First-principles data

R-3m KLaO2(10-14)/F-43m ZnS(110), fit 2 / r²SCAN+rVV10 / work of interfacial separation 0.657 J m-2 / shortest film–substrate distance 1.94 Å / dipole potential step across the interface -2.80 eV